Computed values

We ran r2SCAN on spinel CdAl2O4 (space group No. 227) and found that its mass density is 5.21 g/cm3, its energy relative to competing phases is 28 meV atom⁻¹ and its cohesive energy (E_coh) is 5.50 eV atom⁻¹. When Na3As-type Rb3Sb is calculated with r2SCAN, the mass density is 3.18 g/cm3, the energy relative to competing phases is -58 meV atom⁻¹ and the cohesive energy (E_coh) is 1.71 eV atom⁻¹. In the lab, Rb3Sb (cubic) shows a density of 3.64 g/cm³ (X-ray density). When LuPtAs (space group P63/mmc) is calculated with r2SCAN, the mass density is 12.67 g/cm3, the energy relative to competing phases is 86 meV atom⁻¹, the cohesive energy (E_coh) is 5.52 eV atom⁻¹ and the N(EF) is 0.26 per eV per atom. We ran r2SCAN on hexagonal MgCo6P4 (magnesium cobalt phosphide) (space group No. 187) and found that its mass density is 6.78 g/cm3, its cohesive energy (E_coh) is 4.50 eV atom⁻¹ and its N(EF) is 0.40 per eV per atom. We ran r2SCAN on trigonal NaAl3Ti2O9 (sodium aluminum titanium oxide) (space group No. 147) and found that its mass density is 3.86 g/cm3 and its cohesive energy (E_coh) is 6.27 eV atom⁻¹. We ran r2SCAN on tetragonal Co5Fe4Ge3O16 (space group No. 115) and found that its mass density is 5.67 g/cm3, its energy relative to competing phases is 38 meV atom⁻¹, its cohesive energy (E_coh) is 5.04 eV atom⁻¹ and its N(EF) is 0.23 per eV per atom. When TlAgSe (space group Pnma) is calculated with r2SCAN, the mass density is 8.74 g/cm3, the energy relative to competing phases is -10 meV atom⁻¹ and the cohesive energy (E_coh) is 2.81 eV atom⁻¹. When it is measured, the density is 8.93 g/cm³ (TiNiSi type, X-ray diffraction). We ran PBEsol on sphalerite-type CdTe (+0.5% (001) biaxial strain) and found that its mass density is 5.805 g/cm3, its mean distance to the closest neighbouring atom is 2.815 Å, its minimum distance from Te to its nearest neighbors is 2.815 Å, its longest Te bond length in the first coordination shell is 2.815 Å and its strain perpendicular to the (001) plane is -0.679 %. As measured, unstrained CdTe (F-43m) has a density of 5.854 g/cm³ (given as specific gravity). We ran r2SCAN on orthorhombic Li2NiMnO4 (lithium nickel manganese oxide) (space group No. 74) and found that its mass density is 4.66 g/cm3, its energy relative to competing phases is 31 meV atom⁻¹ and its cohesive energy (E_coh) is 4.75 eV atom⁻¹. When Cs3MnF5 (space group P63/mcm) is calculated with r²SCAN+U, the mass density is 4.74 g/cm3 and the energy relative to competing phases is 144 meV atom⁻¹. When Mn4NI5 (space group I-4) is calculated with r²SCAN+U+rVV10, the mass density is 4.48 g/cm3. We ran r²SCAN+rVV10 on triclinic Hg3MoO6 (mercury molybdenum oxide) (space group No. 2) and found that its mass density is 8.82 g/cm3, its energy relative to competing phases is 37 meV atom⁻¹ and its cohesive energy (E_coh) is 3.64 eV atom⁻¹.